Computed values

With MS2, we obtain for SnRh in P213 a cell volume (8 atoms) of 134.5 Å³.

With PET-OMAD-S (machine-learned potential), we obtain for ordered GaP0.5As0.5 in P213 a cell volume (16 atoms) of 313.5 Å³.

With GGA-PBEsol, we obtain for WNbTa4CN5 in Pm a cell volume of 135.0 Å³, a number of formula units Z of 1 and a volume per atom of 11.25 Å³.

Calculations on orthorhombic zinc silicon nitride in Pna21 with GGA-PBEsol yield a cell volume (Z = 4) of 164.5 Å³.

Calculations on Zn2Y2Se5 in I-4m2 with r2SCAN+rVV10 yield a cell volume of 463.9 Å³ and a number of atoms in the cell of 18.

With r²SCAN, we obtain for RhPb2F7 in P21/c a cell volume of 584.0 Å³, a number of formula units Z of 4 and a volume per atom of 14.60 Å³.

With r²SCAN, we obtain for ordered In0.75Al0.25As0.25Sb0.75 in P3m1 a cell volume of 256.2 Å³ and a number of atoms in the cell of 8.

With r²SCAN, we obtain for Sn2SrTe3 in P-3m1 a cell volume (6 atoms) of 206.8 Å³.

Calculations on Bi12Ir4Sr in Im-3 with r2SCAN+rVV10 yield a cell volume (Z = 2) of 932.3 Å³.

With r²SCAN, we obtain for SnCuLiO4 in C2/m a cell volume of 316.1 Å³ and a number of formula units Z of 4.

Calculations on Pb2SiC in R3m with r²SCAN yield a cell volume (hexagonal axes, 24 atoms) of 522.4 Å³ and a volume per atom of 21.77 Å³.

Calculations on NbTaLi2O6 in C2/m with GGA-PBEsol yield a cell volume of 476.7 Å³ and a number of formula units Z of 4.